Computed values

Fe5CoP3 in Amm2 / r2SCAN meta-GGA / ρ: 7.32 g/cm3 / decomposition energy (negative if stable): 46 meV/atom / atomisation energy per atom: 4.56 eV atom⁻¹ / electronic density of states at the Fermi level N(EF): 0.26 per eV per atom